Computed values

Formula & Symmetry & Theory & Net magnetic moment [μB per atom] \\
\hline
PaTe2At2 & C2/m & r²SCAN+rVV10 & 0.00 \\